| Compound | Symmetry | System | Method | Remark | Result |
|---|---|---|---|---|---|
| CsK$_{3}$AuCl$_{3}$ | No. 221 | +1.5% biaxial strain in the (111) plane | r2SCAN | - | atomic volume 36.8 Å³ per atom |
| Ni$_{2}$PtPd | No. 123 | - | PBEsol | - | lowest q = 0 optical phonon frequency ν$_{opt}$ (minus sign if imaginary) 131.5 cm-1 |
| PtAu2Sb6 | P-31m | - | r²SCAN+rVV10 | - | intraband plasma frequency 4.23 eV; rms Fermi velocity ⟨v_F²⟩^(1/2) 6.61 ×10⁵ m/s; ρ$_{0}$ × λ 19.7 ×10⁻¹⁶ Ω m²; ħω_p,min 4.02 eV; maximum Drude plasma frequency 4.34 eV; electrical resistivity times electron mean free path (ρ·λ) for transport along the best axis 18.9 ×10⁻¹⁶ Ω m² |
| La$_{6}$SbTe$_{3}$S$_{2}$ | No. 12 | - | r²SCAN+rVV10 | - | worst-axis resistivity scaling figure of merit ρ$_{0}$ × λ 44.4 ×10⁻¹⁶ Ω m² |
| C$_{16}$H$_{18}$ClNO | No. 2 | - | r²SCAN+rVV10 | - | enthalpy of formation -0.11 eV atom⁻¹ |
| Pm-3m YZn(100) on R-3m NaHoS2(10-14) | - | - | r²SCAN+rVV10 | - | d$_{min}$ (film–substrate) 2.77 Å; dipole-induced potential shift at the interface 0.35 eV |
| ZnSnAsP | No. 24 | - | r²SCAN+SOC | The undoped crystal's own electrons and holes change the coefficient by 10 μV/K or more up to 10¹⁸ per cm³ at 900 K, and the second set's often at heavier doping and lower temperature too. Those values hang on the gap, and on giving electrons and holes the same relaxation time. r2SCAN usually makes a gap too narrow. HSE06 gives these bands a gap of 1.13 eV | S$_{undoped}$(600 K) -406 uV/K; S$_{undoped}$(900 K) -256 uV/K |
| RaSn$_{2}$Se$_{5}$ | No. 55 | (110) facet | r²SCAN+rVV10 | may be polar | specific surface energy 0.50 J/m2 |
| Cr$_{6}$CoRh | No. 200 | 1 + 1 superlattice | r2SCAN | - | enthalpy of formation 0.29 eV atom⁻¹ |
| Sr$_{2}$Au$_{2}$Bi | No. 65 | - | r²SCAN+rVV10 | - | atomic volume 27.9 Å³ per atom |
| WCl$_{6}$ | No. 148 | at 2 GPa | r²SCAN+D3(BJ) | - | computed min. direct gap 1.725 eV |
| MgZr3Rh4 | R-3m | (11-20) surface, 4.6 Å film | HSE03 | - | E$_{vac}$ − E$_{F}$ 3.91 eV |
| MgHfAu$_{6}$ | No. 12 | - | r2SCAN | - | mean Mg Bader volume 5.7 Å³; mean Hf Bader volume 12.7 Å³; mean Au Bader volume 20.5 Å³ |
| Mg$_{6}$SeS$_{5}$ | No. 12 | magnesium self-interstitial | HSE06 | further charges may be stable | charge-state transition level (2+/+) referenced to the VBM 2.91 eV; charge-state transition level (2+/+) under the CBM 0.63 eV |
| IrCu4 | Immm | - | BLYP | - | N(E) within ~0.2 eV of E$_{F}$ 0.566 states/eV per atom |
| Sc$_{2}$Ni$_{2}$Ge | No. 71 | - | r2SCAN | - | Sc-3d N(E$_{F}$) per eV per Sc atom 0.93; Ni-3d N(E$_{F}$) per eV per Ni atom 0.36; Ge-4s N(E$_{F}$) per eV per Ge atom 0.025; Ge-4p N(E$_{F}$) per eV per Ge atom 0.32 |
| bcc Ag | - | - | r2SCAN | - | interband imaginary permittivity ε″ at 0.5 eV 0.00; interband imaginary permittivity ε″ at 0.75 eV 0.00; interband imaginary permittivity ε″ at 1 eV 0.00; interband imaginary permittivity ε″ at 1.25 eV 0.00; interband imaginary permittivity ε″ at 1.5 eV 0.00; interband imaginary permittivity ε″ at 2 eV 0.00 |
| amorphous Ge22Se55Te23 | - | - | r²SCAN+rVV10 | a learned potential made the glass; this method failed its lab check; its conductivities tend to be low | thermal conductivity at 600 K from Allen-Feldman theory 0.131 W/(m K) |
| BaAgAu2Si | P4/mmm | - | r2SCAN | - | density of states at the Fermi level with spin-orbit coupling 0.33 per eV per atom |
| K$_{3}$Ta$_{2}$MoO$_{9}$ | No. 12 | - | r²SCAN+U | - | splitting between the top valence band and the next same-spin band 0.98 eV |
| Cu$_{2}$Mn$_{3}$TiS$_{8}$ | No. 166 | - | r2SCAN | - | bulk modulus K 88 GPa |
| Pd$_{5}$Sb | No. 12 | - | r2SCAN | - | n(Pd 4d) per atom summed over filled states 9.4; centroid of the occupied Pd 4d PDOS (E$_{F}$ = 0) -2.67 eV; n(Sb 5s) per atom summed over filled states 1.5; centroid of the occupied Sb 5s PDOS (E$_{F}$ = 0) -10.25 eV; n(Sb 5p) per atom summed over filled states 3.1; centroid of the occupied Sb 5p PDOS (E$_{F}$ = 0) -4.83 eV |
| Ga$_{3}$AlP$_{4}$ | No. 215 | aluminum vacancy hopping, ion charge: 3, path: the easiest | HSE06 on a learned potential's paths | - | energy barrier E$_{mig}$ for migration confined to the ion's own sites 3.67 eV |
| Ag$_{3}$RuBr$_{7}$ | No. 8 | - | r²SCAN+rVV10 | - | local magnetic moment on Ru 1.24 μ_B |